{"formula": "KYTe2", "sg": "#166", "case": "element: Te", "xc": "a learned potential, harmonic, on a structure that the potential relaxed and DFT didn't", "upper edge divided by lower edge of the lowest-frequency gap in the phonon spectrum computed with a machine-learning force field (1 without a gap)": 1, "vibrational zero-point energy calculated with a machine learning force field [meV per atom]": 20.4, "vibrational contribution to the entropy at T = 298 K (ML potential) [J/(mol K)]": 172.4, "MLIP-predicted mean tellurium phonon frequency [cm-1]": 97, "MLIP-predicted per-axis RMS thermal displacement of Te atoms at 298 K [Å]": 0.106}
{"formula": "BaSrHf2O6", "sg": "C2/m", "xc": "a learned potential, harmonic, on a structure that the potential relaxed and DFT didn't", "upper edge divided by lower edge of the lowest-frequency gap in the phonon spectrum computed with a machine-learning force field (1 without a gap)": 1.16, "vibrational zero-point energy calculated with a machine learning force field [meV per atom]": 54.5, "vibrational contribution to the entropy at T = 298 K (ML potential) [J/(mol K)]": 249}
{"formula": "RbK5O3", "sg": "#166", "xc": "PET-MAD, harmonic (on a structure that the potential relaxed and DFT didn't)", "upper edge divided by lower edge of the lowest-frequency gap in the phonon spectrum computed with a machine-learning force field (1 without a gap)": 1, "vibrational zero-point energy calculated with a machine learning force field [meV per atom]": 29.3, "vibrational contribution to the entropy at T = 298 K (ML potential) [J/(mol K)]": 318.6, "harmonic heat capacity at 298 K by a learned potential [J/(mol K)]": 212.4}
{"formula": "LiPd2H2", "sg": "I4/mmm", "case": "element: Pd", "xc": "a learned potential, harmonic, on a structure that the potential relaxed and DFT didn't", "upper edge divided by lower edge of the lowest-frequency gap in the phonon spectrum computed with a machine-learning force field (1 without a gap)": 1.33, "vibrational zero-point energy calculated with a machine learning force field [meV per atom]": 73.2, "vibrational contribution to the entropy at T = 298 K (ML potential) [J/(mol K)]": 106.5, "MLIP-predicted mean palladium phonon frequency [cm-1]": 129, "MLIP-predicted per-axis RMS thermal displacement of Pd atoms at 298 K [Å]": 0.092}
{"formula": "Ta6Sn2B", "sg": "#189", "case": "element: Sn", "xc": "a learned potential, harmonic, on a structure that the potential relaxed and DFT didn't", "upper edge divided by lower edge of the lowest-frequency gap in the phonon spectrum computed with a machine-learning force field (1 without a gap)": 2.06, "vibrational zero-point energy calculated with a machine learning force field [meV per atom]": 33.8, "vibrational contribution to the entropy at T = 298 K (ML potential) [J/(mol K)]": 300.6, "MLIP-predicted mean tin phonon frequency [cm-1]": 159, "MLIP-predicted per-axis RMS thermal displacement of Sn atoms at 298 K [Å]": 0.064}
{"formula": "CsVWO6", "sg": "#1", "xc": "a learned potential, harmonic, on a structure that the potential relaxed and DFT didn't", "upper edge divided by lower edge of the lowest-frequency gap in the phonon spectrum computed with a machine-learning force field (1 without a gap)": 1.1, "vibrational zero-point energy calculated with a machine learning force field [meV per atom]": 69.5, "vibrational contribution to the entropy at T = 298 K (ML potential) [J/(mol K)]": 200.7}
{"formula": "Li2CdCl4", "sg": "C2", "xc": "a learned potential, harmonic, on a structure that the potential relaxed and DFT didn't", "upper edge divided by lower edge of the lowest-frequency gap in the phonon spectrum computed with a machine-learning force field (1 without a gap)": 1.13, "vibrational zero-point energy calculated with a machine learning force field [meV per atom]": 34.0, "vibrational contribution to the entropy at T = 298 K (ML potential) [J/(mol K)]": 233.1}
{"formula": "LaPrAl2", "sg": "#225", "xc": "a learned potential, harmonic, on a structure that the potential relaxed and DFT didn't", "upper edge divided by lower edge of the lowest-frequency gap in the phonon spectrum computed with a machine-learning force field (1 without a gap)": 1.53, "vibrational zero-point energy calculated with a machine learning force field [meV per atom]": 27.8, "vibrational contribution to the entropy at T = 298 K (ML potential) [J/(mol K)]": 150.8}
{"formula": "Bi2Se3", "sg": "R-3c", "xc": "PET-MAD, harmonic (on a structure that the potential relaxed and DFT didn't)", "upper edge divided by lower edge of the lowest-frequency gap in the phonon spectrum computed with a machine-learning force field (1 without a gap)": 1, "vibrational zero-point energy calculated with a machine learning force field [meV per atom]": 17.7, "vibrational contribution to the entropy at T = 298 K (ML potential) [J/(mol K)]": 243.0, "harmonic heat capacity at 298 K by a learned potential [J/(mol K)]": 122.0, "experiment": "Bi2Se3 (R-3m): standard entropy 57.3 cal/(mol K) (298 K), heat capacity 124.3 J/(mol K) (298 K)"}
{"formula": "MnNiAs", "sg": "#129", "case": "element: Ni", "xc": "PET-OMat, harmonic (on a structure that the potential relaxed and DFT didn't)", "upper edge divided by lower edge of the lowest-frequency gap in the phonon spectrum computed with a machine-learning force field (1 without a gap)": 1, "vibrational zero-point energy calculated with a machine learning force field [meV per atom]": 31.1, "vibrational contribution to the entropy at T = 298 K (ML potential) [J/(mol K)]": 99.0, "harmonic heat capacity at 298 K by a learned potential [J/(mol K)]": 70.5, "MLIP-predicted mean nickel phonon frequency [cm-1]": 178, "MLIP-predicted per-axis RMS thermal displacement of Ni atoms at 298 K [Å]": 0.087}
{"formula": "CsFeZrF7", "sg": "#63", "case": "element: Fe", "xc": "PET-OMat, harmonic (on a structure that the potential relaxed and DFT didn't)", "upper edge divided by lower edge of the lowest-frequency gap in the phonon spectrum computed with a machine-learning force field (1 without a gap)": 1.04, "vibrational zero-point energy calculated with a machine learning force field [meV per atom]": 43.0, "vibrational contribution to the entropy at T = 298 K (ML potential) [J/(mol K)]": 300, "harmonic heat capacity at 298 K by a learned potential [J/(mol K)]": 219, "MLIP-predicted mean iron phonon frequency [cm-1]": 176, "MLIP-predicted per-axis RMS thermal displacement of Fe atoms at 298 K [Å]": 0.101}
{"formula": "Li2TiTeO6", "sg": "#146", "xc": "a learned potential, harmonic, on a structure that the potential relaxed and DFT didn't", "upper edge divided by lower edge of the lowest-frequency gap in the phonon spectrum computed with a machine-learning force field (1 without a gap)": 1.05, "vibrational zero-point energy calculated with a machine learning force field [meV per atom]": 77.5, "vibrational contribution to the entropy at T = 298 K (ML potential) [J/(mol K)]": 147}
{"formula": "YScO3 (yttrium scandate)", "sg": "#62", "xc": "a learned potential, harmonic, on a structure that the potential relaxed and DFT didn't", "upper edge divided by lower edge of the lowest-frequency gap in the phonon spectrum computed with a machine-learning force field (1 without a gap)": 1.05, "vibrational zero-point energy calculated with a machine learning force field [meV per atom]": 65.5, "vibrational contribution to the entropy at T = 298 K (ML potential) [J/(mol K)]": 92.0}
{"formula": "BaSr2GaS4Cl", "sg": "I4/mcm", "xc": "a learned potential, harmonic, on a structure that the potential relaxed and DFT didn't", "upper edge divided by lower edge of the lowest-frequency gap in the phonon spectrum computed with a machine-learning force field (1 without a gap)": 1.46, "vibrational zero-point energy calculated with a machine learning force field [meV per atom]": 32.0, "vibrational contribution to the entropy at T = 298 K (ML potential) [J/(mol K)]": 306.9}
{"formula": "Bi3CdO5I", "sg": "#4", "xc": "a learned potential, harmonic, on a structure that the potential relaxed and DFT didn't", "upper edge divided by lower edge of the lowest-frequency gap in the phonon spectrum computed with a machine-learning force field (1 without a gap)": 1, "vibrational zero-point energy calculated with a machine learning force field [meV per atom]": 43.5, "vibrational contribution to the entropy at T = 298 K (ML potential) [J/(mol K)]": 319}
{"formula": "Cs2AgAlC6", "sg": "#25", "xc": "a learned potential, harmonic, on a structure that the potential relaxed and DFT didn't", "upper edge divided by lower edge of the lowest-frequency gap in the phonon spectrum computed with a machine-learning force field (1 without a gap)": 1.14, "vibrational zero-point energy calculated with a machine learning force field [meV per atom]": 79.9, "vibrational contribution to the entropy at T = 298 K (ML potential) [J/(mol K)]": 281}